Computed values

With a dielectric-dependent hybrid+SOC, we obtain for the KTaO₃/LaScO₃ interface, coherently strained to (001)-oriented SrHfO₃ an E_v(KTaO₃) - E_v(LaScO₃) of 0.127 eV, a theoretical bandgap of KTaO₃ of 3.568 eV and a theoretical bandgap of LaScO₃ of 6.132 eV.

Calculations on KP2TeO8 (space group P-3) with r²SCAN yield a 300 K effective density of valence-band states N_V of 1.2e+21 cm^-3, a ΔE to next VB (same spin) of 1.51 eV and an energy offset to the valence-band maximum of the other spin channel of 1.43 eV.

With r²SCAN with HSE06 band edges, we obtain for a S-for-F substitution (S_F) in BaCa₂C₂O₆F₂ (space group #63) a ZPL (e⁻ capture at q = 0) of 3.70 eV, a reorganization energy for electron capture by the q = 0 defect of 1.16 eV, an average phonon energy ⟨ħω⟩ for electron trapping at a defect of charge 0 of 55 meV, a HR factor S, lower limit (e⁻ capture, charge state 0) of 20.9, a classical CC-diagram barrier to nonradiative electron trapping by a defect of charge 0 of 1.39 eV and an emission maximum assuming radiative electron capture by a center of charge 0 of 2.54 eV.

Calculations on Li10AuN3 (space group P-6m2) with r²SCAN yield a DOS effective mass m_d* of the conduction band of 0.31 mₑ, a CB effective density of states at room temperature of 4.3e+18 cm^-3, a splitting between the lowest and second-lowest conduction bands of 1.18 eV, a hole effective mass of 1.6 mₑ, a m*_DOS,h of 4.0 mₑ and a 300 K effective density of valence-band states N_V of 2e+20 cm^-3.

With r²SCAN+rVV10 with HSE06 band edges, we obtain for a Cr-for-Sb substitution (Cr_Sb) in stibnite antimony trisulfide (Wyck. 4c, x/a = 0.35, y/b = 0.25, z/c = 0.97) a no. of unpaired electrons for defect charge 0 of 3 and a no. of unpaired electrons for defect charge -1 of 4.

With r²SCAN+rVV10 with HSE06 band edges, we obtain for P4/mmm FePt(001) on F-43m ZnS(100), fit 2 (remark: this method failed a lab check: a barrier's change between two metals on one substrate) an n-SBH of 1.80 eV and a p-SBH of 1.60 eV.

With r²SCAN+rVV10, we obtain for thorium monoselenide (space group #225) a mean Bader atomic volume of thorium of 24.0 Å³ and a mean Bader atomic volume of selenium of 27.9 Å³.

Calculations on RuNb3O10 (space group I4/mmm) with HSE06 yield a theoretical E_gap of 1.2 eV.